First-principles data

[PET-OMat-S (machine-learned potential)] Nb2Ti2C3 (C2/m): cell volume (Z = 2) = 170.0 Å³
[PET-OMat-S (machine-learned potential)] MnFeCo3Ni2Pd (C2/m): conventional cell volume = 377.4 Å³, number of atoms in the cell = 32
[DFT (PBE)] Ge3NiP3 (P2_1): unit cell volume (Z = 4) = 494.8 Å³, volume per atom = 17.67 Å³
[SevenNet-0 (machine-learned potential)] Al2PdNi (P2_1/m): conventional cell volume = 108.0 Å³, number of atoms in the cell = 8, volume per atom = 13.50 Å³
[r2SCAN meta-GGA] Zr3PtNiAgAl3 (P-6): conventional cell volume (9 atoms) = 156.8 Å³
[r²SCAN+rVV10] Cu3WAs4 (P-6m2): volume of the conventional unit cell = 129.5 Å³, number of formula units Z = 1, volume per atom = 16.19 Å³
[r2SCAN meta-GGA] chalcopyrite AgFeSe2 (I-42d): cell volume = 383.8 Å³, number of atoms in the cell = 16, volume per atom = 23.99 Å³
[r2SCAN meta-GGA] Ir3Pd13Sb16 (P-3m1): unit cell volume (32 atoms) = 654.1 Å³, volume per atom = 20.44 Å³
[rev-vdW-DF2] LaPtGe2Sn (I4mm): conventional cell volume (10 atoms) = 230.2 Å³
[r2SCAN meta-GGA] V5Ni (Cmmm): cell volume V = 152.5 Å³, number of formula units Z = 2
[rVV10] SnPtS2Te2 (P3m1) (remark: doubtful: it relaxed to a cell whose proportions differ from the given one's by over 8%): cell volume V = 153.8 Å³, number of atoms in the cell = 6
[r2SCAN meta-GGA] stannite Cu2ZnSiTe4 (I-42m): cell volume V = 425.3 Å³, number of formula units Z = 2
[r2SCAN meta-GGA] Sn2Mn2MgSr (P4/nmm): unit cell volume (Z = 2) = 311.5 Å³
[DFT (PBEsol)] PbTe (P63/mmc): unit cell volume = 166.0 Å³, number of atoms in the cell = 4, volume per atom = 41.49 Å³
[PET-OMAD-S (machine-learned potential)] θ-TaN (P-6m2): cell volume V (Z = 1) = 21.27 Å³, volume per atom = 10.63 Å³
[SevenNet-l3i5 (machine-learned potential)] Ag5Pd5Mg2 (C2/m): volume of the unit cell = 402.8 Å³, number of formula units Z = 2